| formula | space group | functional | EFG tensor eigenvalue V$_{zz}$ for Y [×10²¹ V/m²] | EFG tensor eigenvalue V$_{zz}$ for Ag [×10²¹ V/m²] | η$_{Q}$(Ag) |
|---|---|---|---|---|---|
| tetragonal Y$_{2}$AgAu | P4/mmm | DFT-r2SCAN | -0.03 | 1.64 | 0.00 |